Simulation summary

formula & method & unit-cell volume [Å³] & number of formula units Z \\
\hline
B2 MgPd & DFT-PBE & 32.41 & 1 \\